Nb8YbC6As4 (P2/m) was studied in r²SCAN, where its magnetic moment equals 0.00 μB/formula unit.
PtTi3N (I4/mcm) was studied in r2SCAN+rVV10, where its net moment equals 0.00 μB/formula unit.
Within r²SCAN, Ca2Ir2O7 (Fd-3m) is found to have a total spin moment of 0.91 μB/formula unit.
Within r²SCAN, MgRhF5 (C2/c) is found to have a net magnetic moment of 0.00 μB/formula unit.
Within r²SCAN, Al3Th (P63/mmc) is found to have a magnetic moment of 0.00 μB/formula unit.
HgCu2GeSe2S2 (C2) was studied in r2SCAN+rVV10, where its net magnetic moment equals 0.00 μB/formula unit.
Within HSE06, Am4As3P (Pm-3m) (remark: another spin order may be lower) is found to have a total magnetic moment of 24.01 μB per formula unit.
Within r2SCAN+U+rVV10, MnK2Br4Cl2 (C2/m) is found to have a net magnetic moment per formula unit of 0.00 μB.
Within r²SCAN, Mn3KAsTe2 (C2/m) is found to have a net moment per formula unit of 0.00 μB.
dinickel boride (Fddd) was studied in r²SCAN, where its net magnetic moment equals 0.00 μB/formula unit.
V3MgO7 (Pnma) was studied in r2SCAN+U (remark: the magnetic order is undecided), where its net moment equals 0.00 μB/formula unit.
CeMn2Ge2 (I4/mmm) was studied in PBEsol (remark: other calculations of this phase find no net moment), where its net moment equals 3.90 μB/formula unit.
Within r²SCAN, CsBaAu2Al (Cmcm) is found to have a magnetic moment per formula unit of 0.00 μB.
Within r²SCAN, RhPd3Ca6O12 (P-1) (remark: the magnetic order is undecided) is found to have a magnetic moment of 1.00 μB per formula unit.
copper aluminum sulfide (P3m1) was studied in r²SCAN, where its total spin moment equals 0.00 μB/formula unit.
Within r²SCAN, ZrHf7O16 (I-4m2) is found to have a magnetic moment of 0.00 μB per formula unit.
Within rev-vdW-DF2, KClO4 (I41/a) is found to have a magnetic moment per formula unit of 0.00 μB.
Ag3Pm5 (I4/mcm) was studied in r²SCAN (remark: 4f moments left out; the magnetic order is undecided), where its total magnetic moment per formula unit equals 1.37 μB.
Cr2LaP2 (I4/mmm) was studied in PBEsol (remark: other calculations of this phase find no net moment), where its total spin moment per formula unit equals 1.50 μB.
Within r²SCAN, platinum dibromide (Pnnm) is found to have a total magnetic moment of 0.00 μB/formula unit.
Within r2SCAN+rVV10, Nb6SrCs2Cl18 (R-3) is found to have a total magnetic moment of 0.00 μB per formula unit.
Mn2HfPb3O9 (P-3m1) was studied in rSCAN, where its net moment per formula unit equals 0.00 μB.
TiVCr2N4 (Pmm2) was studied in mBEEF (remark: another spin order may be lower), where its net magnetic moment equals 6.59 μB per formula unit.
Within HSE06+D3, AlLiKRbAs2 (Pbcm) is found to have a net magnetic moment of 0.00 μB per formula unit.